Calculations on InIr [Pm-3m] with PET-OMat-S (machine-learned potential) yield a unit cell volume (Z = 1) of 34.49 Å³ and a volume per atom of 17.25 Å³.
With r2SCAN, we obtain for Mg$_2$RhAg [P4/mmm] a unit cell volume (Z = 1) of 65.12 Å³.
With r2SCAN, we obtain for Zr2Be15Al2 [R-3m] a volume of the conventional unit cell (hexagonal axes, Z = 3) of 583.7 Å³ and a volume per atom of 10.24 Å³.
With PET-OMat-S (machine-learned potential), we obtain for strontium iron niobate (Sr$_2$FeNbO$_6$) [P4/mmm] (remark: not the ground state) a conventional cell volume of 131.6 Å³ and a number of formula units Z of 1.
With HSE06, we obtain for La$_4$Zn$_4$Ge$_2$InSn [Imm2] a unit cell volume of 600.7 Å³, a number of formula units Z of 2 and a volume per atom of 25.03 Å³.
With PET-MAD-S 1.6 (machine-learned potential), we obtain for Ca$_3$MgF$_8$ [Pm-3m] a unit cell volume (Z = 1) of 150.9 Å³ and a volume per atom of 12.58 Å³.
Calculations on NiFe [P4mm] with PBE yield a unit cell volume of 67.84 Å³ and a number of formula units Z of 3.
With WC, we obtain for NbRhSi [F-43m] a volume of the unit cell (12 atoms) of 201.1 Å³ and a volume per atom of 16.76 Å³.
Calculations on Hf3SnC [Pm-3m] with PBEsol yield a volume of the conventional unit cell of 89.30 Å³ and a number of atoms in the cell of 5.
With r2SCAN, we obtain for BaMo$_2$S$_3$ [P-1] a unit-cell volume (Z = 3) of 477.5 Å³ and a volume per atom of 26.53 Å³.
With r2SCAN+rVV10, we obtain for lead squarate (PbC$_4$O$_4$) [I4/mcm] a unit cell volume of 447.8 Å³, a number of formula units Z of 4 and a volume per atom of 12.44 Å³.
With r2SCAN, we obtain for Re3N [P-6m2] a unit cell volume (4 atoms) of 48.84 Å³.
Calculations on AlIn$_3$N$_4$ [P-43m] with r2SCAN yield a cell volume (8 atoms) of 113.0 Å³.
With PBEsol, we obtain for wurtzite cadmium telluride a conventional cell volume (Z = 2) of 137.5 Å³.
Calculations on Ga$_8$Al$_2$AsPSb$_8$ [Cm] with PET-OMat-S (machine-learned potential) yield a unit cell volume of 1141 Å³ and a number of formula units Z of 2.
Calculations on Fe$_2$Co$_3$ [R-3m] with SevenNet-l3i5 (machine-learned potential) yield a unit-cell volume (hexagonal axes) of 166.7 Å³, a number of formula units Z of 3 and a volume per atom of 11.11 Å³.
Calculations on Cd$_2$Sn$_2$PSb$_3$ [C2] with HSE06 yield a unit cell volume (16 atoms) of 515.9 Å³ and a volume per atom of 32.25 Å³.
Calculations on Sc$_3$S$_2$ [R-3m] with HSE12 yield a volume of the unit cell (hexagonal axes, Z = 3) of 290.5 Å³.
Calculations on AgGa$_3$As$_2$S$_2$ [P-4m2] with PBEsol yield a cell volume (8 atoms) of 175.2 Å³ and a volume per atom of 21.90 Å³.
With r2SCAN, we obtain for NaBTiO$_4$ [I-4] a conventional cell volume of 176.4 Å³, a number of formula units Z of 2 and a volume per atom of 12.60 Å³.
Calculations on Ag$_4$I$_3$Cl [Pm-3m] with r2SCAN yield a unit-cell volume (8 atoms) of 216.4 Å³.
Calculations on RbCaAs [P4/nmm] with PBEsol+D3 yield a unit cell volume of 201.3 Å³ and a number of formula units Z of 2.
Calculations on Y$_4$GeS$_3$ [R-3m] with r2SCAN yield a unit cell volume (hexagonal axes) of 537.1 Å³ and a number of formula units Z of 3.
Calculations on Ti$_3$TaAl$_4$ [C2/m] with r2SCAN+SOC yield a unit cell volume of 258.0 Å³, a number of formula units Z of 2 and a volume per atom of 16.13 Å³.
With r2SCAN, we obtain for Y3Zr2N4 [C2/m] a volume of the conventional unit cell (18 atoms) of 275.6 Å³ and a volume per atom of 15.31 Å³.
Calculations on MgZn$_3$Se$_4$ [Pm] with PET-OMAD-S (machine-learned potential) yield a conventional cell volume of 186.4 Å³, a number of formula units Z of 1 and a volume per atom of 23.30 Å³.
Calculations on Ag$_5$Au$_2$Zn [Pbam] with r2SCAN yield a unit cell volume (16 atoms) of 270.6 Å³.
With MACE-MPA-0 (machine-learned potential), we obtain for KYCdN2 [P-4m2] a unit cell volume (Z = 1) of 117.0 Å³.
Calculations on GaAl2As3 [Immm] with PBEsol yield a unit cell volume of 219.9 Å³, a number of formula units Z of 2 and a volume per atom of 18.32 Å³.
With r2SCAN+rVV10, we obtain for rock-salt RbBr [Fm-3m] a volume of the unit cell of 321.0 Å³ and a number of formula units Z of 4.
With optB88-vdW, we obtain for BaHOBr [P6$_3$mc] a unit-cell volume of 189.6 Å³ and a number of atoms in the cell of 8.
With PET-OMat-S (machine-learned potential), we obtain for MoTi$_3$NiSi$_7$ [Pmm2] a cell volume of 183.7 Å³, a number of formula units Z of 1 and a volume per atom of 15.31 Å³.